First-principles data

formula, symmetry, functional, result
ReSTe, F-43m, revPBE, unit-cell volume 1079 Å³; number of atoms in the cell 48
HgO, I4/mmm, r²SCAN+rVV10, unit-cell volume (Z = 2) 57.31 Å³; volume per atom 14.33 Å³
Na2LiBi3S6, "P2/m, No. 10", PBEsol, unit-cell volume (12 atoms) 267.5 Å³
TiTa2Mo, "P4/mmm, No. 123", rMS-RPBEl, unit-cell volume 68.20 Å³; number of formula units Z 1